Computed values

r2SCAN+SOC run on SrIr2Zn in R-3m, neutral strontium self-interstitial, 32 atoms/cell finished: near-Fermi-level density of states (DOS, window half-width ≈ 0.4 eV) = 0.658 states/eV per atom
r²SCAN run on Cu2WSe5 in C2/m finished: near-Fermi-level density of states (DOS, window half-width ≈ 0.4 eV) = 0.446 states/eV per atom
GGA-PBEsol run on La6CO5 in C2/m, neutral lanthanum monovacancy (site 2 of 2), 36 atoms/cell finished: near-Fermi-level density of states (DOS, window half-width ≈ 0.4 eV) = 0.338 states/eV per atom
AM05 run on Zr6TiBi2 in P-62m, substitutional hafnium impurity at the zirconium site (14-fold site), with 16.7% hafnium finished: near-Fermi-level density of states (DOS, window half-width ≈ 0.4 eV) = 0.795 states/eV per atom
r²SCAN run on HfMoGe in Pnma, uniaxial [010] strain of +1.5% finished: near-Fermi-level density of states (DOS, window half-width ≈ 0.4 eV) = 0.412 states/eV per atom, energy relative to the unstrained structure = 1.669 meV/atom, axial stress under uniaxial loading (tensile positive) = 2.126 GPa
SG4 run on Ti4AlAsN2 in P-6m2, neutral N vacancy, 32-atom cell finished: near-Fermi-level density of states (DOS, window half-width ≈ 0.4 eV) = 0.547 states/eV per atom
r²SCAN run on ZrTiSe2Te2, two-dimensional (2D) nanosheet finished: near-Fermi-level density of states (DOS, window half-width ≈ 0.4 eV) = 0.304 states/eV per atom
HSE06+D3(BJ) run on HfZrNb2S8 in C2/m, neutral zirconium-on-niobium antisite, 24 atoms/cell finished: near-Fermi-level density of states (DOS, window half-width ≈ 0.4 eV) = 0.245 states/eV per atom
HSE12s run on Fe4Co3Pd in I4/mmm, substitutional rhodium impurity at the cobalt site (next to 4 Co and 8 Fe), sublattice concentration 1/12 finished: near-Fermi-level density of states (DOS, window half-width ≈ 0.4 eV) = 0.235 states/eV per atom, spin polarization near the Fermi level = -6.92 %, total magnetic moment per cell = 75.87 Bohr magnetons, maximum local spin moment = 3.567 Bohr magnetons
r2SCAN+rVV10 run on Mg2Ni3In in P6_3/mmc finished: near-Fermi-level density of states (DOS, window half-width ≈ 0.4 eV) = 0.649 states/eV per atom
GGA-PBEsol run on In4SeS in R-3m, 2 + 2 superlattice finished: near-Fermi-level density of states (DOS, window half-width ≈ 0.4 eV) = 0.343 states/eV per atom
r²SCAN run on Cu3Li in Pm-3m finished: near-Fermi-level density of states (DOS, window half-width ≈ 0.4 eV) = 0.286 states/eV per atom
SCAN+rVV10 run on MoRu4Al3 in Cmmm, Cmmm-ordered, unlike-pair fraction 33% finished: near-Fermi-level density of states (DOS, window half-width ≈ 0.4 eV) = 0.356 states/eV per atom
r²SCAN run on MnZn7 in R-3m finished: near-Fermi-level density of states (DOS, window half-width ≈ 0.4 eV) = 0.313 states/eV per atom, maximum local spin moment = 3.281 Bohr magnetons
r²SCAN run on CuAl2O4 spinel, substitutional iridium impurity at the aluminum site, with 25% iridium (remark: doubtful: the cells may differ in a second way, such as a distortion that only some of them made, so their differences needn't come from the stated change) finished: near-Fermi-level density of states (DOS, window half-width ≈ 0.4 eV) = 0.347 states/eV per atom
r²SCAN run on NbPt2 in Immm finished: near-Fermi-level density of states (DOS, window half-width ≈ 0.4 eV) = 0.543 states/eV per atom
GGA-PBEsol run on InAu2Bi in Pm, neutral bismuth monovacancy, 24 atoms/cell finished: near-Fermi-level density of states (DOS, window half-width ≈ 0.4 eV) = 0.387 states/eV per atom
HISS run on Mg3Zr2 in R-3m, Hf substituting for Zr, 1 in 14 finished: near-Fermi-level density of states (DOS, window half-width ≈ 0.4 eV) = 0.481 states/eV per atom
MS-B86bl run on MgYSn2 in P4/mmm finished: near-Fermi-level density of states (DOS, window half-width ≈ 0.4 eV) = 0.489 states/eV per atom
N12 run on Nb2WReS8 in Pmm2, with the lattice vectors of Nb2WReSe8 finished: near-Fermi-level density of states (DOS, window half-width ≈ 0.4 eV) = 0.504 states/eV per atom, maximum local spin moment = 0.000 Bohr magnetons